First-principles data

Crystal  Symmetry  Theory  Result
ZrRhSi3  Cmmm  DFT (r2SCAN)  imaginary part of the interband dielectric function at 3 eV 15; imaginary part of the interband dielectric function at 5 eV 12
Sc2RhAg  P4/mmm  DFT (r2SCAN)  imaginary part of the interband dielectric function at 0.5 eV 44; imaginary part of the interband dielectric function at 0.75 eV 33; imaginary part of the interband dielectric function at 1 eV 21; imaginary part of the interband dielectric function at 1.25 eV 14; imaginary part of the interband dielectric function at 1.5 eV 9.4; imaginary part of the interband dielectric function at 2 eV 6.5
tetragonal Sr-La-Au compound SrLaAu2  P4/mmm  DFT (r2SCAN)  imaginary part of the interband dielectric function at 3 eV 2.5; imaginary part of the interband dielectric function at 5 eV 5.9
cubic Ca6Mg2P (calcium magnesium phosphide)  Fm-3m  DFT (r2SCAN)  imaginary part of the interband dielectric function at 3 eV 4.4; imaginary part of the interband dielectric function at 5 eV 3.3
Y2Ge5  Pmmn  DFT (r2SCAN)  imaginary part of the interband dielectric function at 0.5 eV 83; imaginary part of the interband dielectric function at 0.75 eV 38; imaginary part of the interband dielectric function at 1 eV 32; imaginary part of the interband dielectric function at 1.25 eV 30; imaginary part of the interband dielectric function at 1.5 eV 24; imaginary part of the interband dielectric function at 2 eV 17
tetragonal Sc-Pd-Zn compound Sc2Pd9Zn  P4/mmm  DFT (r2SCAN)  imaginary part of the interband dielectric function at 3 eV 13; imaginary part of the interband dielectric function at 5 eV 6.6
tetragonal EuNi2Ge2 (europium nickel germanide)  I4/mmm  DFT (r2SCAN)  imaginary part of the interband dielectric function at 0.5 eV 77; imaginary part of the interband dielectric function at 0.75 eV 46; imaginary part of the interband dielectric function at 1 eV 20; imaginary part of the interband dielectric function at 1.25 eV 14; imaginary part of the interband dielectric function at 1.5 eV 11; imaginary part of the interband dielectric function at 2 eV 8.7
cubic Cr-Mn-Fe compound Cr2MnFe  F-43m  DFT (r2SCAN)  imaginary part of the interband dielectric function at 3 eV 26; imaginary part of the interband dielectric function at 5 eV 9.1
Nb5Ru6Pd  Immm  DFT (r2SCAN)  imaginary part of the interband dielectric function at 3 eV 34; imaginary part of the interband dielectric function at 5 eV 14
rhombohedral Ce-Ni-Os compound Ce2Ni3Os  R-3m  DFT (r2SCAN)  imaginary part of the interband dielectric function at 0.5 eV 91; imaginary part of the interband dielectric function at 0.75 eV 70; imaginary part of the interband dielectric function at 1 eV 57; imaginary part of the interband dielectric function at 1.25 eV 46; imaginary part of the interband dielectric function at 1.5 eV 40; imaginary part of the interband dielectric function at 2 eV 35
tetragonal Ca-Mg-Pd compound CaMg8Pd4  I4/mmm  DFT (r2SCAN)  imaginary part of the interband dielectric function at 0.5 eV 109; imaginary part of the interband dielectric function at 0.75 eV 43; imaginary part of the interband dielectric function at 1 eV 24; imaginary part of the interband dielectric function at 1.25 eV 18; imaginary part of the interband dielectric function at 1.5 eV 13; imaginary part of the interband dielectric function at 2 eV 10
tetragonal Mg2PdSi2 (magnesium palladium silicide)  P4/mbm  DFT (r2SCAN)  imaginary part of the interband dielectric function at 3 eV 18; imaginary part of the interband dielectric function at 5 eV 8.1
monoclinic HfZr2Se4 (hafnium zirconium selenide)  C2/m  DFT (r2SCAN)  imaginary part of the interband dielectric function at 0.5 eV 39; imaginary part of the interband dielectric function at 0.75 eV 24; imaginary part of the interband dielectric function at 1 eV 18; imaginary part of the interband dielectric function at 1.25 eV 21; imaginary part of the interband dielectric function at 1.5 eV 12; imaginary part of the interband dielectric function at 2 eV 5.4
K4Y3ThS8  R-3m  r2SCAN+rVV10  imaginary part of the interband dielectric function at 0.5 eV 0.10; imaginary part of the interband dielectric function at 0.75 eV 0.13; imaginary part of the interband dielectric function at 1 eV 0.10; imaginary part of the interband dielectric function at 1.25 eV 0.56; imaginary part of the interband dielectric function at 1.5 eV 1.0; imaginary part of the interband dielectric function at 2 eV 0.07
PtAlSe4  P2/m  r2SCAN+rVV10  imaginary part of the interband dielectric function at 3 eV 9.4; imaginary part of the interband dielectric function at 5 eV 5.1
hexagonal PtTe2 (platinum telluride)  P63mc  r2SCAN+rVV10  imaginary part of the interband dielectric function at 3 eV 13; imaginary part of the interband dielectric function at 5 eV 8.5
cubic Ce-Mg-Sn compound Ce6Mg23Sn  Fm-3m  DFT (r2SCAN)  imaginary part of the interband dielectric function at 0.5 eV 100; imaginary part of the interband dielectric function at 0.75 eV 73; imaginary part of the interband dielectric function at 1 eV 43; imaginary part of the interband dielectric function at 1.25 eV 33; imaginary part of the interband dielectric function at 1.5 eV 23; imaginary part of the interband dielectric function at 2 eV 18
tetragonal ordered Mg0.625Zn0.375  I4/mcm  DFT (r2SCAN)  imaginary part of the interband dielectric function at 0.5 eV 198; imaginary part of the interband dielectric function at 0.75 eV 115; imaginary part of the interband dielectric function at 1 eV 81; imaginary part of the interband dielectric function at 1.25 eV 44; imaginary part of the interband dielectric function at 1.5 eV 27; imaginary part of the interband dielectric function at 2 eV 14
trigonal AsI2Th2  P-3m1  r2SCAN+rVV10  imaginary part of the interband dielectric function at 3 eV 2.2; imaginary part of the interband dielectric function at 5 eV 11
tetragonal Y-Zr-Pd compound Y2ZrPd9  P4/mmm  DFT (r2SCAN)  imaginary part of the interband dielectric function at 3 eV 21; imaginary part of the interband dielectric function at 5 eV 9.5
orthorhombic Sc-Ir-Cu compound Sc6IrCu2  Immm  DFT (r2SCAN)  imaginary part of the interband dielectric function at 0.5 eV 57; imaginary part of the interband dielectric function at 0.75 eV 43; imaginary part of the interband dielectric function at 1 eV 32; imaginary part of the interband dielectric function at 1.25 eV 25; imaginary part of the interband dielectric function at 1.5 eV 26; imaginary part of the interband dielectric function at 2 eV 21
tetragonal Ca-Ni-Pt-Sn compound Ca2Ni3PtSn4  P-4m2  DFT (r2SCAN)  imaginary part of the interband dielectric function at 0.5 eV 86; imaginary part of the interband dielectric function at 0.75 eV 54; imaginary part of the interband dielectric function at 1 eV 28; imaginary part of the interband dielectric function at 1.25 eV 18; imaginary part of the interband dielectric function at 1.5 eV 19; imaginary part of the interband dielectric function at 2 eV 10
ScHf2Pd4Si4  Immm  DFT (r2SCAN)  imaginary part of the interband dielectric function at 0.5 eV 37; imaginary part of the interband dielectric function at 0.75 eV 20; imaginary part of the interband dielectric function at 1 eV 19; imaginary part of the interband dielectric function at 1.25 eV 21; imaginary part of the interband dielectric function at 1.5 eV 23; imaginary part of the interband dielectric function at 2 eV 19
tetragonal Mg-Ru-Ga compound MgRuGa  I4mm  DFT (r2SCAN)  imaginary part of the interband dielectric function at 3 eV 10; imaginary part of the interband dielectric function at 5 eV 9.4
tetragonal Pd8Ge (palladium germanide)  I4/mmm  DFT (r2SCAN)  imaginary part of the interband dielectric function at 3 eV 11; imaginary part of the interband dielectric function at 5 eV 5.5
trigonal ordered ScMg0.5Zn1.5  P-3m1  DFT (r2SCAN)  imaginary part of the interband dielectric function at 3 eV 13; imaginary part of the interband dielectric function at 5 eV 7.7
tetragonal Ti-Fe-Ir compound Ti5Fe4Ir  P4/mmm  DFT (r2SCAN)  imaginary part of the interband dielectric function at 0.5 eV 60; imaginary part of the interband dielectric function at 0.75 eV 36; imaginary part of the interband dielectric function at 1 eV 29; imaginary part of the interband dielectric function at 1.25 eV 28; imaginary part of the interband dielectric function at 1.5 eV 27; imaginary part of the interband dielectric function at 2 eV 22
monoclinic Ca-Rh-Sn compound Ca2Rh2Sn  C2/c  DFT (r2SCAN)  imaginary part of the interband dielectric function at 3 eV 9.6; imaginary part of the interband dielectric function at 5 eV 4.3
orthorhombic Fe-Co compound FeCo2  Cmcm  DFT (r2SCAN)  imaginary part of the interband dielectric function at 0.5 eV 40; imaginary part of the interband dielectric function at 0.75 eV 23; imaginary part of the interband dielectric function at 1 eV 16; imaginary part of the interband dielectric function at 1.25 eV 11; imaginary part of the interband dielectric function at 1.5 eV 12; imaginary part of the interband dielectric function at 2 eV 15
monoclinic La-Pt-Zn compound La3Pt4Zn2  C2/m  DFT (r2SCAN)  imaginary part of the interband dielectric function at 0.5 eV 62; imaginary part of the interband dielectric function at 0.75 eV 44; imaginary part of the interband dielectric function at 1 eV 33; imaginary part of the interband dielectric function at 1.25 eV 27; imaginary part of the interband dielectric function at 1.5 eV 22; imaginary part of the interband dielectric function at 2 eV 13
orthorhombic La-Cu-Al compound La2Cu2Al  Immm  DFT (r2SCAN)  imaginary part of the interband dielectric function at 0.5 eV 68; imaginary part of the interband dielectric function at 0.75 eV 52; imaginary part of the interband dielectric function at 1 eV 39; imaginary part of the interband dielectric function at 1.25 eV 41; imaginary part of the interband dielectric function at 1.5 eV 31; imaginary part of the interband dielectric function at 2 eV 19
TbCo6Ge6  P6/mmm  DFT (r2SCAN)  imaginary part of the interband dielectric function at 0.5 eV 62; imaginary part of the interband dielectric function at 0.75 eV 57; imaginary part of the interband dielectric function at 1 eV 39; imaginary part of the interband dielectric function at 1.25 eV 30; imaginary part of the interband dielectric function at 1.5 eV 24; imaginary part of the interband dielectric function at 2 eV 17